{"formula": "In2NP", "sg": "R-3m, #166", "xc": "LDA", "unit cell volume (hexagonal axes) [Å³]": 193.4, "number of atoms in the cell": 12}
{"formula": "cerium nitride Ce6N5", "sg": "C2/m, #12", "xc": "r²SCAN", "conventional cell volume (Z = 2) [Å³]": 396.2}
{"formula": "TiS2", "sg": "Pa-3", "xc": "PBE+D3(BJ)", "cell volume V (12 atoms) [Å³]": 209.3, "volume per atom [Å³]": 17.44}
{"formula": "zinc-blende cadmium selenide", "sg": "F-43m, #216", "xc": "PBE+D4", "unit cell volume (8 atoms) [Å³]": 230.8}
{"formula": "Hf4RuRh3 intermetallic", "sg": "P4/mmm, #123", "xc": "r²SCAN", "unit cell volume (8 atoms) [Å³]": 137.0}
{"formula": "MgTi2Ir2Sn2 intermetallic", "sg": "I-42d, #122", "xc": "r²SCAN", "volume of the conventional unit cell (28 atoms) [Å³]": 495.3}
{"formula": "indium bismuth oxide InBiO4", "sg": "Cmmm, #65", "xc": "r²SCAN", "conventional cell volume (Z = 2) [Å³]": 160.3, "volume per atom [Å³]": 13.36}
{"formula": "HfSi4C3Ge2", "sg": "R3m, #160", "xc": "rev-vdW-DF2", "volume of the conventional unit cell (hexagonal axes, Z = 3) [Å³]": 428.4}
{"formula": "lithium scandium fluoride Li4ScF7", "sg": "P-1, #2", "xc": "r²SCAN", "conventional cell volume [Å³]": 138.6, "number of formula units Z": 1}
{"formula": "Heusler Co2TiGa", "xc": "r²SCAN0", "conventional cell volume (16 atoms) [Å³]": 204.5, "volume per atom [Å³]": 12.78}
{"formula": "3R-CaSi2", "sg": "R-3m", "xc": "rev-vdW-DF2", "volume of the conventional unit cell (hexagonal axes, Z = 3) [Å³]": 199.7}
{"formula": "Cu3In4", "sg": "C2/m", "xc": "GGA-PBEsol", "unit-cell volume (14 atoms) [Å³]": 269.4}
{"formula": "TiO2 (titania)", "sg": "P3221, #154", "xc": "GGA-PBEsol", "cell volume V [Å³]": 177.3, "number of atoms in the cell": 9}
{"formula": "barium lutetium palladium phosphide BaLuPd2P2", "sg": "C2/m, #12", "xc": "HSE", "cell volume [Å³]": 251.8, "number of formula units Z": 2}
{"formula": "LaBiO3", "sg": "Pnma", "xc": "r²SCAN", "cell volume [Å³]": 320.2, "number of formula units Z": 4}
{"formula": "beryllium cadmium zinc sulfide BeCdZn2S4", "sg": "R3m, #160", "xc": "SevenNet-0 (machine-learned potential)", "conventional cell volume (hexagonal axes, 24 atoms) [Å³]": 483.0}